compound; symmetry; functional; result
C23H32N4; P1, no. 1; r2SCAN+rVV10; "hole effective mass at 18° from [1−10] 5.6 m₀; hole effective mass at 15° from [110] 15 m₀"
CsKAgSb; P21/m, no. 11; r2SCAN+rVV10; "E above hull 0.0 meV/atom; atomisation energy per atom 2.41 eV atom⁻¹; volumetric mass density 4.53 g/cc; E_form (SOC) -0.497 eV atom⁻¹"